Calculated properties

Within HSE, Ag1 Pd2 Zn1 (space group P-1) is found to have a unit cell volume of 61.53 Å³ and a number of atoms in the cell of 4.
Within GGA-PBEsol, barium dititanate (space group C2) is found to have a cell volume V of 601.7 Å³ and a number of atoms in the cell of 48.
Within GGA-PBEsol, Cu2 Mg1 Rh1 (space group P4/mmm) is found to have a unit cell volume (Z = 1) of 52.35 Å³.
Within r²SCAN, Ca1 Ge3 Tb1 (space group Pmmn) is found to have a cell volume of 226.0 Å³ and a number of atoms in the cell of 10.